Computed values

GGA-PBEsol run on TaRh₂Al₅ [Cm, #8] finished: ΔEf = -0.48 eV/atom
r2SCAN shifted to the HSE06 gap run on Rb₂PuF₇ [C2/c, #15] finished: long-wavelength refractive index = 1.64, high-frequency dielectric constant = 2.71, index of refraction n for 589 nm light = 1.68, zero-frequency electronic birefringence Δn(0) = 0.073, Δn(589 nm) = 0.084, reciprocal dispersive power = 21
r²SCAN run on BaYBS₄ [P2₁/m, #11] finished: Ba 5p electron count per atom (filled states) = 6.0, mean energy of the filled barium 5p states measured from the valence band edge = -12.59 eV, Y 4d electron count per atom (filled states) = 1.7, B 2p electron count per atom (filled states) = 2.3, S 3p electron count per atom (filled states) = 4.8, mean energy of the filled sulfur 3p states measured from the valence band edge = -2.43 eV
r²SCAN run on Mn₄CoAl₅(105) [P4/mmm, #123], top layer Mn₄CoAl₅, then Mn₄CoAl₅ finished: surface energy = 1.73 J/m^2
r2SCAN-L run on body-centered cubic gold, Rh(Au), site fraction 1/32 finished: electronic density of states near the Fermi level (within about 0.4 eV) = 0.364 states/eV per atom
r²SCAN run on Pb3Ge5 [Amm2], +0.75% biaxial strain in the (010) plane finished: lattice constant a = 4.392 Å, b lattice parameter = 8.552 Å, lattice parameter c = 12.68 Å, ρ = 6.864 g/cm3, mean nearest-neighbour (NN) spacing = 2.609 Å, shortest Pb nearest-neighbour distance = 2.697 Å
HSE run on MnFe4Pt4Ni [P4mm], Ru substituting for Fe (site 2 of 4), 25% Ru (remark: not the ground state) finished: electronic density of states near the Fermi level (within about 0.4 eV) = 0.378 states/eV per atom, spin polarization P close to the Fermi level = -35.94 %, total spin moment per cell = 19.16 μB, largest single-site spin moment (m_max) = 4.229 μB
HSE run on Ba2SrWO6 [C2/m], Mn on W's site (remark: further charges may be stable) finished: ε(+/2-) − Ev = 1.06 eV, Ec − ε(+/2-) = 3.23 eV